Simulation summary

When Ba2 Cu3 F12 Rh1 (R-3m, no. 166) is calculated with r²SCAN, the ΔHf is -2.51 eV per atom.